At the PBEsol level, intermetallic CoCu₂ (Fm-3m) shows a unit cell volume of 159.3 Å³, a number of atoms in the cell of 12 and a volume per atom of 13.27 Å³.
According to MACE-MPA-0 (machine-learned potential), Fe₂GaB₂ (iron gallium boride) (Cmmm) has a unit cell volume of 89.82 Å³ and a number of formula units Z of 2.
According to optB88-vdW, CsAcTe2 (R-3m) has a cell volume V (hexagonal axes) of 549.0 Å³, a number of atoms in the cell of 12 and a volume per atom of 45.75 Å³.
At the PBEsol level, GaInPAs (I2₁2₁2₁) shows a conventional cell volume of 383.0 Å³, a number of formula units Z of 4 and a volume per atom of 23.94 Å³.
At the BEEF-vdW level, Mo₂W₂GeSi₇ (P4mm) shows a unit cell volume of 165.6 Å³ and a number of formula units Z of 1.
According to r²SCAN, K₂PdS₂ (potassium palladium sulfide) (Cmc2₁) has a cell volume V (Z = 4) of 498.1 Å³.
According to MACE-MPA-0+D3(BJ) (machine-learned potential), GeS₂ (P4₂/nmc) has a unit cell volume (6 atoms) of 131.9 Å³.
At the PET-OMAD-S (machine-learned potential) level, intermetallic Ru₃Pd₃Al₄Ga₂ (C2/m) shows a unit cell volume of 325.7 Å³, a number of formula units Z of 2 and a volume per atom of 13.57 Å³.
At the PBEsol level, SrTi2N3 (Immm) shows a cell volume (12 atoms) of 146.9 Å³ and a volume per atom of 12.24 Å³.
According to PBEsol, ScAlO₃ (scandium aluminum oxide) (R32) has a unit cell volume (hexagonal axes, Z = 6) of 299.7 Å³.
According to HSE12s, Ag₂Rh₂Ca₃SrN₂ (Fmmm) has a unit cell volume of 805.7 Å³ and a number of formula units Z of 4.
According to MACE-MPA-0 (machine-learned potential), intermetallic Fe₂Co₅ (Immm) has a cell volume V (14 atoms) of 158.5 Å³ and a volume per atom of 11.32 Å³.
According to Stillinger-Weber (force field), CdTe (cadmium telluride) (P4₂/mnm) has a unit-cell volume of 294.6 Å³ and a number of atoms in the cell of 8.
According to r²SCAN, NaAuPbSe₂ (sodium gold lead selenide) (P2/c) has a volume of the unit cell (10 atoms) of 275.7 Å³ and a volume per atom of 27.57 Å³.
At the SevenNet-l3i5 (machine-learned potential) level, La₂FeRhO₆ (lanthanum iron rhodium oxide) (R-3) shows a volume of the unit cell (hexagonal axes, 30 atoms) of 376.0 Å³ and a volume per atom of 12.53 Å³.
At the revPBE level, α-MnAs (P6₃/mmc) shows a unit cell volume of 66.96 Å³ and a number of atoms in the cell of 4.
At the HSE06 level, Fe2AgGa3 (P4/mmm) (remark: doubtful: it relaxed to a cell whose proportions differ from the given one's by over 8%) shows a cell volume V of 89.84 Å³ and a number of atoms in the cell of 6.
At the PBEsol level, Ba₄Ge₂Se₄TeS₃ (Pm) shows a unit cell volume of 414.2 Å³ and a number of formula units Z of 1.
According to PBE, SrH₂ (strontium hydride) (Fm-3m) has a cell volume (Z = 4) of 202.3 Å³.
At the r2SCAN, at 300 K with vibrations level, zinc-blende ZnS (F-43m) shows a unit cell volume (8 atoms) of 157.9 Å³ and a volume per atom of 19.74 Å³.
At the r²SCAN level, Ni₅Si (nickel silicide) (Cmmm) shows a cell volume V (Z = 2) of 125.4 Å³.
According to MACE-MPA-0 (machine-learned potential), Y₂PdGe (yttrium palladium germanide) (P2₁/m) has a cell volume (8 atoms) of 184.2 Å³ and a volume per atom of 23.03 Å³.
According to PET-MAD-S 1.6 (machine-learned potential), GaAl₂PAs₂ (P1) has a volume of the unit cell (18 atoms) of 396.9 Å³ and a volume per atom of 22.05 Å³.
According to PET-MAD-S 1.6+D3(BJ) (machine-learned potential), In₃GaTe₄ (indium gallium telluride) (Pm) has a volume of the conventional unit cell of 271.1 Å³, a number of formula units Z of 1 and a volume per atom of 33.88 Å³.
According to PET-OMat-S (machine-learned potential), intermetallic CoTi (R-3m) has a conventional cell volume (hexagonal axes, Z = 3) of 81.33 Å³.
According to PBEsol, intermetallic NbRuCoAg (Pmmm) has a unit cell volume (4 atoms) of 56.37 Å³ and a volume per atom of 14.09 Å³.
According to HSE06+D3, C₄H₁₁NO₂Te (Pmn2₁) has a volume of the unit cell of 359.4 Å³ and a number of atoms in the cell of 38.
According to PBEsol, intermetallic Zr₂FePd (P4/mmm) has a unit cell volume of 67.16 Å³ and a number of formula units Z of 1.
At the MACE-MPA-0+D3(BJ) (machine-learned potential) level, Ca₂LaBiO₆ (calcium lanthanum bismuth oxide) (R-3) shows a unit cell volume (hexagonal axes) of 463.5 Å³, a number of atoms in the cell of 30 and a volume per atom of 15.45 Å³.
According to HSE06, intermetallic Sc₃Sn (P6₃/mmc) has a unit cell volume of 182.8 Å³ and a number of atoms in the cell of 8.
According to r²SCAN, Ta2Mo4C3N3 (Imm2) has a unit cell volume of 250.6 Å³, a number of atoms in the cell of 24 and a volume per atom of 10.44 Å³.
According to BEEF-vdW, CsIBr₂ (P6₃/mmc) (remark: doubtful: it relaxed to a cell whose proportions differ from the given one's by over 8%) has a conventional cell volume (8 atoms) of 514.9 Å³.